Computed values

Compound, Space group, Method, Result
trigonal S₄Sc₃Y₂, "P3̄m1, trigonal", r2SCAN meta-GGA, energy above the convex hull 33 meV per atom; cohesion energy 5.49 eV per atom; density of states at the Fermi energy 0.65 per eV per atom; band value of the electronic specific heat coefficient 13.86 mJ/(mol K²); density 3.99 g/cm3
orthorhombic CaO₆SnTi₂, "Amm2, orthorhombic", r2SCAN meta-GGA, softest optical mode frequency at q = 0 (negative if unstable) 107.2 cm-1; directionally averaged linear coefficient of thermal expansion (CTE) at 300 K 7.056 10⁻⁶/K; Grüneisen γ(300 K) 0.673; Cp at 300 K 194.9 J/(mol K); S(298.15 K) 197.4 J/(mol K)